At the r2SCAN level, La14YAl in P4/mmm shows a mean Bader basin volume (La) of 35.2 Å³, a mean Bader basin volume (Y) of 30.8 Å³ and a mean Bader basin volume (Al) of 35.7 Å³.
At the r2SCAN level, LiZrCoSn in F-43m shows an electrons per atom (filled shells, Zr 4d) of 3.3, a band centre from the valence band top (filled shells, Zr 4d) of -1.74 eV, an electrons per atom (filled shells, Co 3d) of 8.0, a band centre from the valence band top (filled shells, Co 3d) of -1.11 eV, an electrons per atom (filled shells, Sn 5s) of 1.3 and a band centre from the valence band top (filled shells, Sn 5s) of -8.01 eV.
According to r2SCAN, ordered In0.6Al0.4P in C2/m has a volume of 18.9 Å³ per atom.
At the r2SCAN level, In1 Pt1 Zn1 in P-62m shows an electrons per atom (filled shells, Pt 5d) of 9.2, a band centre from the Fermi level (filled shells, Pt 5d) of -3.65 eV, an electrons per atom (filled shells, Zn 3d) of 10, a band centre from the Fermi level (filled shells, Zn 3d) of -7.56 eV, an electrons per atom (filled shells, In 5s) of 1.3 and a band centre from the Fermi level (filled shells, In 5s) of -6.01 eV.
According to r2SCAN+rVV10, Co3Bi2S2 in C2/m has a computed band gap with spin-orbit coupling of 0.00 eV.
At the LDA level, Cu1 Ga1 U1 in P63/mmc (remark: doubtful: it includes the strain energy of another functional's geometry) shows a formation energy of -0.01 eV per atom.
According to r2SCAN, Cu2 Na2 Np1 Se4 in C2/m has a field gradient Vzz (Na) of 0.40 ×10²¹ V/m², a field gradient's asymmetry (Na) of 0.47, a quadrupole coupling size (Na) of 1.01 MHz, a highest NQR line (Na) of 0.525 MHz, a field gradient Vzz (Cu) of 1.40 ×10²¹ V/m² and a field gradient's asymmetry (Cu) of 0.90.
At the r2SCAN level, Bi1 Sn1 Ti1 in Fddd shows a permittivity at 633 nm (ε1) of 1.5 and a permittivity at 633 nm (ε2) of 27.
At the r2SCAN level, ZrAlB4 in P6/mmm shows an absorption of a small sphere in water (400 to 700 nm) of 14 μm²/μm³ and an absorption of a small sphere in water (700 to 1350 nm) of 7.1 μm²/μm³.
At the r2SCAN+SOC level, Zn2FeRh3O8 in R-3m shows an orbital moments (spins along [110], Rh) of 0.011 μB.
According to PBEsol, Au1 Ni4 in C2/m (lattice parameters set to Pt4Au values) (remark: without LO-TO splitting) has a highest zone-center phonon of 186 cm⁻¹.
According to HSE06, Ba2 Sn1 in Fm-3m has a computed least direct gap of 0.53 eV.
At the r2SCAN level, Au3 Ge1 Sn4 Sr2 in P-4m2 shows an electrons per atom (filled shells, Au 5d) of 9.7, a band centre from the Fermi level (filled shells, Au 5d) of -5.07 eV, an electrons per atom (filled shells, Sn 5s) of 1.6, a band centre from the Fermi level (filled shells, Sn 5s) of -7.47 eV, an electrons per atom (filled shells, Sn 5p) of 3.0 and a band centre from the Fermi level (filled shells, Sn 5p) of -3.18 eV.
According to r2SCAN+rVV10, O5 S1 Te1 in P-1 has a shear modulus of 25.7 GPa, a Young's modulus of 65.0 GPa, a Poisson ratio of 0.26, a density of 4.26 g/cm³, a hydrostatic bulk modulus of 41.9 GPa and a universal anisotropy index of 1.4.
According to a learned potential, on a structure that it relaxed and DFT didn't, Nb2 V1 in I4/mmm (partner: MgO(001), face: (0 0 1)) has a work of adhesion to MgO(001) by a learned potential, on a structure that it relaxed and DFT didn't of 0.45 J/m², a wetting ratio with MgO(001) by a learned potential, on a structure that it relaxed and DFT didn't of 0.090 and an energy of the interface with MgO(001) by a learned potential, on a structure that it relaxed and DFT didn't of 3.33 J/m².
According to r2SCAN+rVV10, KTlCl4 in I41/a has a mean Bader charge (K) of 0.87 e, a mean Bader charge (Tl) of 1.37 e and a mean Bader charge (Cl) of -0.56 e.